First-principles data

Compound	Theory	Remark	Result
tetragonal Si₃Ge(112) [diamond structure (110)]/half-Heusler YPtSb(110), lattice match 2	r2SCAN+rVV10	-	separation work 1.89 J/m²; shortest distance across the interface 2.40 Å; interface dipole Δ 1.28 eV
tetragonal CuAl₂(110)/hexagonal TaB₂(10-11)	r2SCAN+rVV10	-	separation work 2.42 J/m²; shortest distance across the interface 2.20 Å; work function difference (film minus the substrate) -0.108 eV
bcc V(100)/cubic YSb(100), lattice match 2	r2SCAN+rVV10	-	separation work 1.95 J/m²; shortest distance across the interface 2.70 Å; work function difference (film minus the substrate) -0.0484 eV
tetragonal TaO₂(110)/orthorhombic LaRh(010)	r2SCAN+rVV10	-	separation work 1.84 J/m²; shortest distance across the interface 2.39 Å; work function difference (film minus the substrate) 0.87 eV
β-KBiS₂(10-14)/half-Heusler VFeSb(110)	r2SCAN+rVV10	-	separation work 1.59 J/m²; shortest distance across the interface 2.19 Å; interface dipole Δ -1.31 eV
hexagonal MoS₂(0001)/fluorite CaF₂(111)	r2SCAN+rVV10	-	separation work 0.243 J/m²; shortest distance across the interface 3.02 Å; interface dipole Δ 0.143 eV
fcc Al(110)/orthorhombic RuB₂(100), lattice match 3	r2SCAN+rVV10	-	separation work 2.60 J/m²; shortest distance across the interface 2.20 Å; work function difference (film minus the substrate) -0.950 eV
Fddd Sc2S3(001) on Fd-3m MgSc2S4(110)	r2SCAN+rVV10	-	separation work 0.874 J/m²; shortest distance across the interface 2.48 Å; interface dipole Δ 0.00874 eV
tetragonal BaSrTi₂O₆(100) [perovskite (110)]/half-Heusler DyNiSb(110)	r2SCAN+rVV10	-	separation work 1.66 J/m²; shortest distance across the interface 2.00 Å; interface dipole Δ 0.18 eV
hexagonal GaN(10-10)/hexagonal ZnO(10-10)	r2SCAN+rVV10	-	separation work 3.27 J/m²; shortest distance across the interface 1.92 Å; interface dipole Δ 0.168 eV
film of Bi(0001) on Mg-terminated KMgF₃(001)	r2SCAN+rVV10	this method failed a lab check: a work of adhesion's change between two substrates	ideal work of separation (W_sep) 0.230 J/m²; W_adh (upper limit 2 × metal surface energy) 0.235 J/m²; equilibrium wetting angle θ_eq 104 degrees
P4/nmm LaCuOS(102) on I-42d CuGaSe2(110)	r2SCAN+rVV10	-	separation work 0.831 J/m²; shortest distance across the interface 1.89 Å; interface dipole Δ -1.02 eV
cubic CaSe(100)/cubic Ge(100), lattice match 4	r2SCAN+rVV10	-	separation work 0.602 J/m²; shortest distance across the interface 2.61 Å; interface dipole Δ -1.31 eV
R-3m PtTe(0001) on C2/m Ni3Sn4(20-1)	r2SCAN+rVV10	-	separation work 1.10 J/m²; shortest distance across the interface 2.54 Å; work function difference (film minus the substrate) 0.38 eV
C2/c LaNbO4(22-1) on F-43m AlAs(111)A	r2SCAN+rVV10	-	separation work 1.49 J/m²; shortest distance across the interface 1.75 Å; interface dipole Δ -0.437 eV
CuAu(101) on Ta2C(01−12) (anti-CdI2 structure)	r2SCAN+rVV10	-	ideal work of separation (W_sep) 3.40 J/m²; W_adh (upper limit 2 × metal surface energy) 2.81 J/m²; equilibrium wetting angle θ_eq 0 degrees; equilibrium interfacial distance d_0 1.81 Å
monoclinic Ni₃Sn₄(20-1)/rhombohedral NiCl₂(0001)	r2SCAN+rVV10	this method failed a lab check: work of separation	separation work 0.33 J/m²
orthorhombic AuSn₄(010)/scheelite-type HfGeO₄(112)	r2SCAN+rVV10	this method failed a lab check: work of separation	separation work 1.19 J/m²
Fd-3m ZrW2(100) on P4/nmm NaMgAs(001)	r2SCAN+rVV10	this method failed a lab check: work of separation	separation work 1.31 J/m²
trigonal ZrSe₂(0001)/chalcopyrite-type CuPN₂(110)	r2SCAN+rVV10	-	separation work 0.510 J/m²; shortest distance across the interface 2.45 Å; interface dipole Δ 0.0552 eV
bcc Mo(110)/antifluorite Ir₂P(110)	r2SCAN+rVV10	-	separation work 5.07 J/m²; shortest distance across the interface 2.58 Å; work function difference (film minus the substrate) -0.515 eV
rhombohedral InF₃(0001)/fluorite CaF₂(111)	r2SCAN+rVV10	-	separation work 0.593 J/m²; shortest distance across the interface 2.03 Å; interface dipole Δ 0.638 eV
cubic TiIr₃(110)/orthorhombic Au₂O₃(010)	r2SCAN+rVV10	this method failed a lab check: work of separation	separation work 4.97 J/m²
rock-salt NdSb(100)/cubic TiN(100)	r2SCAN+rVV10	-	separation work 0.924 J/m²; shortest distance across the interface 2.91 Å; work function difference (film minus the substrate) 1.13 eV
rhombohedral LaCuO₂(01-12)/orthorhombic CoAsS(010)	r2SCAN+rVV10	-	separation work 0.83 J/m²; shortest distance across the interface 2.05 Å; interface dipole Δ -1.10 eV
tetragonal InGaP₂(100) [zincblende (110)]/tetragonal Bi₂OS₂(001), lattice match 2	r2SCAN+rVV10	-	separation work 0.581 J/m²; shortest distance across the interface 2.73 Å; interface dipole Δ 0.375 eV
Fd-3m YRh2(110) on P21/c Ba2TiO4(10-1)	r2SCAN+rVV10	this method failed a lab check: work of separation	separation work 1.66 J/m²
Fm-3m Cu(100) on P-3m1 CaMg2N2(0001)	r2SCAN+rVV10	this method failed a lab check: work of separation	separation work 1.28 J/m²
fcc Al(110)/CsCl-type PrHg(110)	r2SCAN+rVV10	-	separation work 1.84 J/m²; shortest distance across the interface 2.73 Å; work function difference (film minus the substrate) 0.881 eV
cubic CdTe(110)/cubic Ge(110)	r2SCAN+rVV10	-	separation work 0.89 J/m²; shortest distance across the interface 2.53 Å; interface dipole Δ -0.48 eV
Pm-3m PrCd(100) on P4/nmm SrTiN2(001)	r2SCAN+rVV10	this method failed a lab check: work of separation	separation work 1.76 J/m²
P63/mmc Re(0001) on Fm-3m YN(100)	r2SCAN+rVV10	this method failed a lab check: work of separation	separation work 2.13 J/m²